DFT results

Mn3Co3GaSn (P4mm)
functional: PBEsol
unit cell volume: 99.09 Å³
number of atoms in the cell: 8

paracelsian-type Ga2O8Si2Sr
functional: r2SCAN
unit cell volume: 720.2 Å³
number of formula units Z: 4

CaCdTe2 (P-42_1m)
functional: r2SCAN
cell volume V (Z = 2): 258.7 Å³

moissanite-6H (silicon carbide)
functional: PBE+D3(BJ)
unit cell volume (12 atoms): 123.9 Å³
volume per atom: 10.33 Å³

MgS2Zn (P-4m2)
functional: PBEsol
unit cell volume: 83.18 Å³
number of atoms in the cell: 4

LaZr5Al4 (P4/mmm)
functional: PBEsol
unit-cell volume: 202.0 Å³
number of formula units Z: 1
volume per atom: 20.20 Å³

In4NP3 (R3m)
functional: GFN1-xTB (tight binding)
cell volume V (hexagonal axes, Z = 3): 584.5 Å³
volume per atom: 24.36 Å³

Mn2N7Zr6 (P4/mmm)
functional: r2SCAN
volume of the conventional unit cell: 185.4 Å³
number of formula units Z: 1

Al3Cr2Hf3 (P6_3/mcm)
functional: PBEsol
unit cell volume (Z = 2): 261.6 Å³
volume per atom: 16.35 Å³

CdCr4MgSe8 (F-43m)
functional: PBEsol
unit cell volume: 1207 Å³
number of formula units Z: 4
volume per atom: 21.55 Å³

InRbS2 (C2/c)
functional: PBE+D3
cell volume V (64 atoms): 1898 Å³

AsGa2InN2 (P3m1)
functional: r2SCAN
volume of the conventional unit cell: 97.85 Å³
number of formula units Z: 1

Sc5GeSe5 (C2/m)
functional: PET-OMat-S (machine-learned potential)
volume of the conventional unit cell (22 atoms): 490.2 Å³

AuLiMgTi (F-43m)
functional: PET-MAD-S 1.6 (machine-learned potential)
unit cell volume (16 atoms): 264.3 Å³

SrRh2P2 (I4/mmm)
functional: r2SCAN
unit cell volume (Z = 2): 184.6 Å³

cubic AuBiCa
functional: PET-MAD-S 1.6 (machine-learned potential)
cell volume: 332.2 Å³
number of atoms in the cell: 12